According to r2SCAN+rVV10, monoclinic La2Be3B6O15 (Cc) has a cell volume (104 atoms) of 872.6 Å³ and a volume per atom of 8.390 Å³.